ReHf₂H [#71]
functional: rev-vdW-DF2
volume of the conventional unit cell: 118.1 Å³
number of formula units Z: 2
volume per atom: 14.76 Å³

Ga₄P₂AsSb [#115]
functional: r²SCAN
volume of the conventional unit cell: 182.8 Å³
number of formula units Z: 1
volume per atom: 22.85 Å³

InAl₂GaPAs₃ [#6]
functional: DFT-LDA
volume of the conventional unit cell: 184.1 Å³
number of atoms in the cell: 8

CdCaBr₄ [#12]
functional: PBEsol+D3
volume of the conventional unit cell: 335.2 Å³
number of atoms in the cell: 12

Cd2Sn2AsSb3 [C2]
functional: DFT-LDA
volume of the conventional unit cell (16 atoms): 505.4 Å³

PtCdCl₆ [#148]
functional: GGA-PBEsol
volume of the conventional unit cell (hexagonal axes): 536.1 Å³
number of formula units Z: 3

BiGeSbTe₄ [#119]
functional: DFT-LDA
volume of the conventional unit cell: 436.2 Å³
number of formula units Z: 2

ZnAgGaPt [#99]
functional: HSE
volume of the conventional unit cell: 65.19 Å³
number of atoms in the cell: 4
volume per atom: 16.30 Å³

ScRhZn [Cmcm]
functional: r²SCAN
volume of the conventional unit cell (12 atoms): 198.2 Å³

VHgO₃ [#167]
functional: r²SCAN
volume of the conventional unit cell (hexagonal axes, 30 atoms): 328.2 Å³

Ag₄NaSb₂ [#166]
functional: r²SCAN
volume of the conventional unit cell (hexagonal axes, 21 atoms): 480.4 Å³

Ho3Pd8Te4 [Pm-3m]
functional: r²SCAN
volume of the conventional unit cell: 298.9 Å³
number of atoms in the cell: 15

Ni₄Nb₄Si₃Ge [#107]
functional: r²SCAN
volume of the conventional unit cell: 328.1 Å³
number of atoms in the cell: 24
volume per atom: 13.67 Å³

SnSe₂ [#122]
functional: r²SCAN+rVV10
volume of the conventional unit cell (12 atoms): 365.2 Å³

Ac₂GeBr₂ [#166]
functional: r²SCAN+rVV10
volume of the conventional unit cell (hexagonal axes, Z = 3): 550.8 Å³

Bi₄Li₅S₉ [#139]
functional: r²SCAN+rVV10
volume of the conventional unit cell: 747.4 Å³
number of atoms in the cell: 36
volume per atom: 20.76 Å³